Cr1 Ni1 V2 in P4/mmm; r2SCAN; average interband contribution to Im(ε) in the 800–2500 nm range 41
Pd1 Pt2 Sr1 in R3̄m; r2SCAN; average interband contribution to Im(ε) in the 800–2500 nm range 37